DFT results

Crystal & Space group & Method & Result \\
\hline
LaNbO4 & P-4m2 & PBE & unit-cell volume (Z = 1) 77.24 Å³ \\
Ca2PdRuZn & Imm2, No. 44 & SOGGA11 & unit-cell volume (10 atoms) 223.1 Å³ \\
B2 MgLa & Pm-3m & AM05 & unit-cell volume (Z = 1) 60.08 Å³ \\
BaFMnSb & P4/nmm, No. 129 & r2SCAN+rVV10 & unit-cell volume (8 atoms) 193.4 Å³ \\
Ba2O6SnZr & Fm-3m, No. 225 & SevenNet-0 (machine-learned potential) & unit-cell volume 600.3 Å³; number of atoms in the cell 40 \\
NaPdNi2Sb2 & Cmmm & PBE & unit-cell volume 229.9 Å³; number of formula units Z 2 \\
CoMn & P4/mmm, No. 123 & r2SCAN & unit-cell volume (2 atoms) 23.66 Å³; volume per atom 11.83 Å³ \\
MgCdZn4S6 & Pmm2 & r2SCAN & unit-cell volume 251.6 Å³; number of atoms in the cell 12 \\
Cu3Pt & Pm-3m, No. 221 & PBE & unit-cell volume (4 atoms) 51.62 Å³; volume per atom 12.91 Å³ \\
Al5As3Se3 & Pmm2 & r2SCAN & unit-cell volume (Z = 1) 264.7 Å³ \\
tetragonal dichromium boride & - & PBEsol & unit-cell volume 109.5 Å³; number of formula units Z 4; volume per atom 9.125 Å³ \\
Co3Ni2 & P4/mmm, No. 123 & EAM (force field) & unit-cell volume 110.5 Å³; number of formula units Z 2 \\
ordered W0.75Mo0.25O3 & Pmm2, No. 25 & PBEsol & unit-cell volume (16 atoms) 222.9 Å³ \\
Cs7Au5O2 & Immm & PBE & unit-cell volume 1069 Å³; number of atoms in the cell 28 \\
BiCsF4 & P63/mmc, No. 194 & HSE06 & unit-cell volume 245.2 Å³; number of atoms in the cell 12 \\
tetramanganese nitride (Mn4N) & Pm-3m, No. 221 & PET-OMat-S (machine-learned potential) & unit-cell volume (Z = 1) 52.61 Å³ \\
GeIr3 & Pm-3m, No. 221 & HSE06 & unit-cell volume 56.52 Å³; number of atoms in the cell 4 \\
Cs2CoFeS4 & Fddd & r2SCAN+rVV10 & unit-cell volume (Z = 8) 1811 Å³ \\
CdPb4Se4Te & I4/m, No. 87 & LDA & unit-cell volume (20 atoms) 540.7 Å³; volume per atom 27.03 Å³ \\
ordered Mo0.75W0.25Te2 & Imm2, No. 44 & rev-vdW-DF2 & unit-cell volume 609.0 Å³; number of atoms in the cell 24 \\
manganese(II) sulfate (MnSO4) & I41/amd, No. 141 & PBE & unit-cell volume 280.8 Å³; number of formula units Z 4 \\
MnSc2Ta & Imm2, No. 44 & PET-OMat-S (machine-learned potential) & unit-cell volume 149.2 Å³; number of formula units Z 2 \\
PRbS3 & Immm, No. 71 & r2SCAN & unit-cell volume (20 atoms) 566.7 Å³ \\
CdHgS2 & I-42d & r2SCAN-L & unit-cell volume (16 atoms) 418.8 Å³; volume per atom 26.18 Å³ \\